* Ni₃BeZn₂ (P4/mmm), spin-orbit: if heavy: DFT-r2SCAN lowest principal value of ρe-ph at 300 K from r2SCAN with any correction for spin-orbit interaction 3.08 micro-ohm cm, resistivity anisotropy ρ_max/ρ_min (r2SCAN, with any spin-orbit correction) 1.71, electron-phonon resistivity at 77 K in the Ziman approximation 0.53 micro-ohm cm, relative increase in electron-phonon resistivity with temperature at 300 K in r²SCAN (spin-orbit correction included, if any) 0.388 % per K, Drude relaxation time at 300 K (r2SCAN, with any spin-orbit correction) 30.1 fs, unscreened plasma frequency (r2SCAN, spin-orbit corrected where applicable) 6.19 eV
* Al₂B₃ (R3̄m), spin-orbit: if heavy: DFT-r2SCAN lowest principal value of ρe-ph at 300 K from r2SCAN with any correction for spin-orbit interaction 5.34 micro-ohm cm, resistivity anisotropy ρ_max/ρ_min (r2SCAN, with any spin-orbit correction) 1.38, electrical resistivity due to phonon scattering at 77 K in the Ziman approximation, using r2SCAN with any correction for spin-orbit interaction 0.34 micro-ohm cm, relative increase in electron-phonon resistivity with temperature at 300 K in r²SCAN (spin-orbit correction included, if any) 0.488 % per K, Drude relaxation time at 300 K (r2SCAN, with any spin-orbit correction) 11.3 fs, unscreened plasma frequency (r2SCAN, spin-orbit corrected where applicable) 8.60 eV